DFT results

MACE-MPA-0 (machine-learned potential) run on orthorhombic SnSiO4 in Pnc2, No. 30 finished: cell volume V = 122.1 Å³, number of formula units Z = 2
r2SCAN run on orthorhombic AgCuSbS4 in Imma, No. 74 finished: unit cell volume = 580.4 Å³, number of formula units Z = 4
MACE-MPA-0 (machine-learned potential) run on monoclinic LiFeBr2I2 in C2, No. 5 (remark: doubtful: it relaxed to a cell whose proportions differ from the given one's by over 8%) finished: cell volume V (12 atoms) = 455.9 Å³, volume per atom = 37.99 Å³
r2SCAN+SOC run on NbVRu in I4mm finished: unit cell volume = 89.47 Å³, number of formula units Z = 2
r2SCAN+D3(BJ)-ATM run on orthorhombic Cd2Zn3S3Se2 in Imm2, No. 44 finished: volume of the conventional unit cell = 455.4 Å³, number of formula units Z = 2, volume per atom = 22.77 Å³
r2SCAN run on YNbO4 in Cmmm finished: conventional cell volume (12 atoms) = 159.0 Å³
HSE06 run on LuO(OH) in Pmn21 finished: conventional cell volume = 82.08 Å³, number of formula units Z = 2, volume per atom = 10.26 Å³
r2SCAN+rVV10 run on GaSe in C2/m finished: cell volume (8 atoms) = 199.3 Å³
PBEsol run on monoclinic In5AlSb6 in Cm, No. 8 finished: unit cell volume = 808.2 Å³, number of formula units Z = 2, volume per atom = 33.67 Å³
PBEsol run on orthorhombic ordered Hf0.25Zr0.75S2 in Pmm2, No. 25 finished: unit cell volume (12 atoms) = 239.2 Å³
PBE run on trigonal ordered Hg0.5Zn0.5Te in P3m1, No. 156 finished: unit cell volume (4 atoms) = 132.5 Å³, volume per atom = 33.12 Å³
MACE-MPA-0+D3(BJ) (machine-learned potential) run on 1T-Lu2CCl2 in P-3m1 finished: volume of the conventional unit cell (5 atoms) = 103.5 Å³
rev-vdW-DF2 run on rhombohedral Co2PCl in R3m, No. 160 finished: unit cell volume (hexagonal axes, Z = 3) = 198.1 Å³, volume per atom = 16.51 Å³
r2SCAN+rVV10 run on hexagonal LiAuSn in P63/mmc, No. 194 finished: volume of the conventional unit cell (Z = 2) = 114.0 Å³, volume per atom = 19.00 Å³
MS2 run on Y3GaN4 in P3m1 (remark: doubtful: it relaxed to a cell whose proportions differ from the given one's by over 8%) finished: unit cell volume = 128.6 Å³, number of atoms in the cell = 8, volume per atom = 16.07 Å³
r2SCAN run on SrScAlO4 in Pnma finished: unit cell volume = 394.0 Å³, number of atoms in the cell = 28